With DFT-HSE06, we obtain for triclinic CaAl₂Si₂O₈ [P1̄] a theoretical direct gap Eg^dir of 6.74 eV and a theoretical fundamental gap including spin–orbit effects of 6.64 eV. With DFT-r2SCAN, we obtain for monoclinic Pt₈Zn₂Sb [C2/m] an average Bader charge of Pt of -0.31 e, an average Bader charge of Zn of 0.75 e and an average Bader charge of Sb of 1.01 e. With r2SCAN+rVV10, we obtain for a-Hf₀.₅₈La₀.₂₁Si₀.₂₁O₁.₈₉₅ (remark: a learned potential made the glass; this method failed its lab check; its conductivities tend to be low) an Allen–Feldman thermal conductivity κAF at 300 K of 0.715 W/m·K and a 300 K thermal diffusivity of 0.307 mm²/s. With the Boltzmann equation for a metal (r2SCAN, scaled by Ziman's formula, with PBEsol's spin-orbit correction), we obtain for monoclinic Ta₆Mo [C2/m] a phonon contribution to the resistivity at 77 K from Ziman's formula with the r2SCAN functional and any spin-orbit coupling (SOC) correction of 3.96 uOhm cm.